DFT results

HSE06 hybrid DFT run on tetragonal CsRbCl₂F₂ [#107] finished: computed E_gap = 4.66 eV